crystal; method; remark; WF_eff [eV]
largely disordered La3Y on amorphous ZrO2 with 7 O/nm² between them; r²SCAN; "a learned potential made the glass; this method failed its lab check"; 3.640
V3Sc on amorphous Al2O3; r²SCAN; "a learned potential made the glass; this method failed a lab check: effective work function on HfO₂"; 3.525
Y3Ru on amorphous HfO2; r²SCAN; "a learned potential made the glass; this method failed a lab check: effective work function on HfO₂"; 3.26
largely disordered IrLu on amorphous Al2O3 with 2 O/nm² between them; r²SCAN; "a learned potential made the glass; this method failed its lab check"; 3.488
CuTc on amorphous ZrO2; r²SCAN; "a learned potential made the glass; this method failed a lab check: effective work function on HfO₂"; 4.115
Cu gate electrode on a-ZrO2; r²SCAN; "a learned potential made the glass; this method failed a lab check: effective work function on HfO₂"; 4.070
GaZn gate electrode on a-ZrO2; r²SCAN; "a learned potential made the glass; this method failed a lab check: effective work function on HfO₂"; 3.91
largely disordered Ca3Mo gate electrode on a-Al2O3; r²SCAN; "a learned potential made the glass; this method failed its lab check"; 2.895
LaPt gate electrode on a-Al2O3; r²SCAN; "a learned potential made the glass; this method failed a lab check: effective work function on HfO₂"; 3.43
largely disordered Cu3Nb gate electrode on a-ZrO2, interfacial oxygen 7 nm⁻²; r²SCAN; "a learned potential made the glass; this method failed its lab check"; 4.068
largely disordered TlW on amorphous HfSiO4 with 2 O/nm² between them; r²SCAN; "a learned potential made the glass; this method failed its lab check"; 4.330
crystalline Mo3AlN4 on amorphous ZrO2 with 4.5 O/nm² between them; r²SCAN; "a learned potential made the glass; this method failed its lab check"; 4.698